LaIr2Al3 in C2/m by DFT-r2SCAN => mean net atomic charge of La from Bader analysis 1.57 e, mean net atomic charge of Ir from Bader analysis -3.49 e, mean net atomic charge of Al from Bader analysis 1.80 e
Ba3Cu2K2S10Sb2 in C2/m by r²SCAN+rVV10 => mean net atomic charge of K from Bader analysis 0.84 e, mean net atomic charge of Ba from Bader analysis 1.49 e, mean net atomic charge of Cu from Bader analysis 0.46 e, mean net atomic charge of Sb from Bader analysis 1.09 e, mean net atomic charge of S from Bader analysis -0.93 e